DFT results

- orthorhombic Sc-Pt-Sn compound Sc5Pt6Sn [#71]: r2SCAN bulk modulus K 146 GPa
- orthorhombic Tm-Pd-Zn compound TmPdZn [#62]: r2SCAN bulk modulus K 104 GPa